First-principles data

BaV₂O₆ in No. 21 by DFT (r2SCAN) => electron effective mass along [010] 2.1 m_0, effective electron mass in the a direction 4.4 m_0, effective mass of electrons along the crystallographic c axis 13 m_0
MgPoO₃ in No. 62 by DFT (r2SCAN) => electron effective mass along [010] 0.51 m_0, effective mass of electrons along the crystallographic c axis 0.53 m_0, effective electron mass in the a direction 1.5 m_0
AlHTe in No. 1 by r2SCAN+rVV10 => electron effective mass me* at 2° from a 0.39 m_0, effective mass of electrons (2° from the normal to the a–c plane) 0.47 m_0, effective mass of electrons along the crystallographic c axis 4.6 m_0
C12H14N8S2 in C2/c by r2SCAN+rVV10 => effective mass of electrons at an angle of 5° to the crystallographic c axis 3.0 m_0, electron effective mass along [010] 4.2 m_0, electron eff. mass (5° off the (100) normal) 12 m_0
LiAc₂USe₆ in No. 146 by r2SCAN+rVV10 => effective mass of conduction electrons within the a–b plane 4.1 m_0
ZnCoF4 in P21/c by r2SCAN+U => effective electron mass at 2° to the [101] direction 0.47 m_0, conduction-band effective mass normal to that direction 0.50 m_0
LiAgPb₂Br₆ in No. 146 by r2SCAN+rVV10 => effective mass of conduction electrons within the a–b plane 1.4 m_0, effective mass of electrons along the crystallographic c axis 1.6 m_0
Ag₂MgSnTe₄ in No. 82 by r2SCAN+rVV10 => effective mass of conduction electrons within the a–b plane 0.16 m_0, effective mass of electrons along the crystallographic c axis 0.16 m_0
Li₂NiSn₃O₈ in No. 166 by r2SCAN+U => effective mass of conduction electrons within the a–b plane 0.35 m_0, effective mass of electrons along the crystallographic c axis 0.43 m_0
C₂₆H₃₂CaN₂O₁₄P₂ in No. 2 by r2SCAN+rVV10 => electron effective mass me* at 3° from a 0.89 m_0, effective mass of electrons (5° from the normal to the a–c plane) 3.9 m_0
MgGa2Se4 in I-4 by r2SCAN+rVV10 => effective mass of conduction electrons within the a–b plane 0.21 m_0, effective mass of electrons along the crystallographic c axis 0.26 m_0
AlVO₄ in No. 13 by DFT (r2SCAN) => effective mass of electrons at an angle of 2° to the crystallographic c axis 1.8 m_0, electron effective mass along [010] 2.6 m_0, electron eff. mass (2° off the (100) normal) 7.7 m_0
Rb₃NpCl₇ in No. 8 by r2SCAN+rVV10 => electron effective mass along [010] 34 m_0, electron m* at 8° relative to the a–b plane normal 35 m_0
C₁₄H₁₈N₂S₆ in No. 2 by r2SCAN+rVV10 => effective mass of electrons at an angle of 3° to the crystallographic b axis 1.9 m_0, electron effective mass me* at 4° from a 21 m_0
C₁₄H₉BrOS in No. 4 by r2SCAN+rVV10 => effective electron mass in the a direction 2.1 m_0, electron effective mass along [010] 3.2 m_0, effective mass of electrons along the crystallographic c axis 27 m_0
Ca₃Fe₄Mo₆O₂₄ in No. 2 by r2SCAN+U => effective electron mass at 25° to the [11̄1] direction 5.4 m_0, effective electron mass at 14° to the [011] direction 9.1 m_0, effective electron mass at 5° to the [110] direction 17 m_0